Calculated properties

[r2SCAN] CaCu2O4 (space group Pmna), temperature: 300 K: frequency below which heat is carried (50%) = 76 cm-1, frequency below which heat is carried (90%) = 203 cm-1
[r2SCAN+rVV10] ScPSe2S2 (space group P-1), temperature: 600 K: frequency below which heat is carried (50%) = 33 cm-1, frequency below which heat is carried (90%) = 89 cm-1
[r2SCAN] half-Heusler TiNiSn (space group F-43m), at 300 K: frequency below which heat is carried (50%) = 74 cm-1, frequency below which heat is carried (90%) = 126 cm-1
[r2SCAN] LiCaVO4 (space group Cmcm), temperature: 300 K: frequency below which heat is carried (50%) = 75 cm-1, frequency below which heat is carried (90%) = 195 cm-1